{"compound": "TcSbO₂F₈", "space_group": "P2₁/c", "method": "HSE06 hybrid DFT", "computed minimum direct band gap [eV]": 5.02, "computed band gap including spin-orbit coupling [eV]": 4.99, "computed smallest same-k valence-to-conduction gap with SOC [eV]": 4.99}